Calculated properties

Q: What does DFT-PBE give for rhombohedral Ag₃Cu₃Sn₂ (R3m)?
A: The unit cell volume (hexagonal axes, Z = 3) is 414.3 Å³.

Q: What does DFT-r2SCAN give for monoclinic Dy₂O₁₂W₃ (C2/c)?
A: The unit cell volume (Z = 4) is 911.9 Å³.

Q: What does MS2 give for tetragonal Cd₄MgSe₅ (I4̄m2)?
A: The volume of the unit cell is 563.4 Å³, the number of formula units Z is 2 and the volume per atom is 28.17 Å³.

Task: estimate the r2SCAN+U result for monoclinic CrNaO₇P₂ (P2₁/c).
Answer: unit-cell volume (Z = 4) 503.8 Å³

Task: estimate the PET-OMat-S (machine-learned potential) result for tetragonal Cl₆Cs₂GaNa (P4/mmm).
Answer: cell volume (Z = 1) 300.1 Å³

Task: estimate the PET-OMat-S (machine-learned potential) result for tetragonal La₂O₆ScY (P4/mmm).
Answer: cell volume V (10 atoms) 148.1 Å³

Q: What does MACE-MPA-0 (machine-learned potential) give for cubic Ag₃AsO₄ (P4̄3n)?
A: The cell volume V (Z = 2) is 244.8 Å³.

Task: estimate the r2SCAN+SOC result for rhombohedral AlH₃K₃Sb₃Sc₂ (R3).
Answer: unit cell volume (hexagonal axes, 36 atoms) 1014 Å³ and volume per atom 28.17 Å³

Q: What does r2SCAN+rVV10 give for tetragonal Br₅Cs₂Pd (I4/mmm)?
A: The cell volume V (32 atoms) is 1168 Å³ and the volume per atom is 36.51 Å³.

Task: estimate the DFT-PBEsol result for hexagonal Ge₂Pd₃Pt₃Si (P6̄).
Answer: volume of the conventional unit cell (9 atoms) 133.4 Å³

Q: What does MACE-MPA-0 (machine-learned potential) give for orthorhombic Al₂MgPdPt₂Zr₃ (Amm2)?
A: The unit cell volume (Z = 2) is 330.1 Å³.

Task: estimate the MS1 result for monoclinic B₃InN₄ (Cm).
Answer: unit cell volume (16 atoms) 166.9 Å³

Q: What does DFT-HSE06 give for BaMgBiF (P4/nmm)?
A: The unit cell volume is 216.0 Å³ and the number of atoms in the cell is 8.

Task: estimate the PET-OMAD-S (machine-learned potential) result for K2PdSe2 (Immm).
Answer: cell volume V (Z = 2) 263.5 Å³

Q: What does PBE0 give for ZnInGaTe2Se2 (C2)?
A: The cell volume V is 410.3 Å³, the number of formula units Z is 2 and the volume per atom is 29.31 Å³.

Q: What does r2SCAN+U+rVV10 give for triclinic H₃MnO₄Tl (P1̄)?
A: The volume of the unit cell (Z = 2) is 200.0 Å³.

Q: What does DFT-PBEsol give for hexagonal C₂NbTa (P6̄)?
A: The unit-cell volume is 143.0 Å³ and the number of formula units Z is 3.

Task: estimate the DFT-r2SCAN result for trigonal B₉Re₃Ru₂Tc (P3m1).
Answer: unit cell volume 285.6 Å³ and number of formula units Z 2

Task: estimate the PET-OMat-S (machine-learned potential) result for orthorhombic Al₃Pd₄ (Immm).
Answer: cell volume (14 atoms) 209.8 Å³

Q: What does MACE-MPA-0 (machine-learned potential) give for monoclinic MoTi₄ (P2₁/m)?
A: The cell volume V is 165.6 Å³ and the number of atoms in the cell is 10.

Task: estimate the DFT-r2SCAN result for rhombohedral Ba₃NiO₄ (R3̄c).
Answer: volume of the conventional unit cell (hexagonal axes) 884.6 Å³ and number of formula units Z 6

Task: estimate the PET-MAD-S 1.6+D3(BJ) (machine-learned potential) result for monoclinic SSeSn (P2/m).
Answer: volume of the conventional unit cell 146.9 Å³, number of atoms in the cell 6 and volume per atom 24.49 Å³

Q: What does DFT-r2SCAN give for cubic NbTa₃ (Pm3̄n)?
A: The unit-cell volume (8 atoms) is 148.2 Å³.

Task: estimate the DFT-r2SCAN result for orthorhombic Ag₄CaP₂ (Cmmm).
Answer: unit cell volume (Z = 2) 257.2 Å³

Task: estimate the WC result for orthorhombic PdZn₂Zr (Imm2).
Answer: unit cell volume (Z = 2) 124.7 Å³

Q: What does r2SCAN+rVV10 give for rhombohedral BrCu₁₅Sn₁₆ (R3̄m)?
A: The volume of the conventional unit cell (hexagonal axes, Z = 3) is 1837 Å³.

Q: What does GAM give for chalcopyrite As₂CdGe?
A: The cell volume V (16 atoms) is 441.3 Å³.

Task: estimate the r2SCAN+rVV10 result for tetragonal CuRbS₄W (I4̄).
Answer: unit-cell volume (Z = 2) 348.3 Å³

Q: What does DFT-PBEsol give for rhombohedral AgNiTe₂ (R3̄m)?
A: The unit cell volume (hexagonal axes) is 248.5 Å³ and the number of formula units Z is 3.

Task: estimate the r2SCAN+rVV10 result for orthorhombic AlBrO (Iba2).
Answer: unit cell volume 477.6 Å³ and number of atoms in the cell 24

Task: estimate the DFT-r2SCAN result for monoclinic Ag₂MgZn₄ (Cm).
Answer: unit cell volume (28 atoms) 447.2 Å³

Task: estimate the DFT-PBE result for monoclinic HfSe₄W (Pc).
Answer: unit cell volume (12 atoms) 269.9 Å³